First-principles data

Compound & Space group & Case & Theory & Remark & Result \\
\hline
In1 Ni4 Sc1 & F$\bar{4}$3m & - & r²SCAN & - & bulk modulus B 164 GPa \\
Mg1 N2 O6 & Pa$\bar{3}$ & holes & r²SCAN + spin-orbit coupling & The holes are so heavy that they may hop rather than move in bands, which the calculation assumes & thermoelectric power (TEP) at 900 K with doping of 1e+18 per cubic centimetre 968 μV K⁻¹; thermoelectric power (TEP) at 900 K with doping of 1e+19 per cubic centimetre 770 μV K⁻¹; thermoelectric power (TEP) at 900 K with doping of 1e+20 per cubic centimetre 571 μV K⁻¹; thermoelectric power (TEP) at 900 K with doping of 1e+21 per cubic centimetre 372 μV K⁻¹ \\
B4 Mg1 Os3 & Cmcm & n-type conduction & r²SCAN + spin-orbit coupling & The undoped crystal's own electrons and holes change the coefficient by 10 μV/K or more up to 10²¹ per cm³ at 300 K, up to 10²¹ at 600 K and up to 10²¹ at 900 K, and the second set's often at heavier doping and lower temperature too. Those values, of which some even have their sign reversed, hang on the overlap, and on giving electrons and holes the same relaxation time. r2SCAN can close a real gap. HSE06 gives these bands no gap & thermoelectric power (TEP) at 300 K with doping of 1e+18 per cubic centimetre 1 μV K⁻¹; thermoelectric power (TEP) at 300 K with doping of 1e+21 per cubic centimetre 4 μV K⁻¹ \\
ordered Ba$_{0.5}$Ca$_{2.5}$Zn$_{2}$ & P4/mmm & - & r²SCAN & - & spectral reflectance R(λ) at 450 nm 55 %; spectral reflectance R(λ) at 550 nm 61 %; spectral reflectance R(λ) at 633 nm 57 %; spectral reflectance R(λ) at 650 nm 60 % \\